[DFT-r2SCAN] CaPtSb [P-6m2]: unscreened Drude plasma energy = 5.11 eV, minimum Drude plasma frequency over polarization directions = 4.45 eV, lowest-energy plasmon = 13.88 eV, interband absorption onset energy = 0.63 eV, solar-weighted absorptance of an optically thick sample = 48 %, T_lum (film thickness 10 nm) = 44 %
[DFT-r2SCAN] NiPtSi2 [P21/m]: unscreened Drude plasma energy = 4.72 eV, minimum Drude plasma frequency over polarization directions = 4.16 eV, lowest-energy plasmon = 20.48 eV, solar-weighted absorptance of an optically thick sample = 50 %, T_lum (film thickness 10 nm) = 28 %, spectral width of the indefinite-permittivity range = 0.00 eV
[DFT-r2SCAN] MgHfZr [P4/nmm]: unscreened Drude plasma energy = 3.47 eV, minimum Drude plasma frequency over polarization directions = 2.40 eV, lowest-energy plasmon = 15.06 eV, −ε′/ε″ (633 nm) = 0.26, solar-weighted absorptance of an optically thick sample = 37 %, T_lum (film thickness 10 nm) = 20 %
[DFT-r2SCAN] GaMgLa₂ [P4/mmm]: unscreened Drude plasma energy = 3.12 eV, minimum Drude plasma frequency over polarization directions = 2.86 eV, lowest-energy plasmon = 11.70 eV, −ε′/ε″ (633 nm) = 0.15, solar-weighted absorptance of an optically thick sample = 40 %, T_lum (film thickness 10 nm) = 20 %